| compound | theory | valence offset (film less substrate) [eV] | conduction offset (film less substrate) [eV] |
|---|---|---|---|
| La2Si2O7(011) (P21/c)/BaTiO3(110) (P4mm) stack | r2SCAN+rVV10 with HSE06 band edges | -0.82 | 2.85 |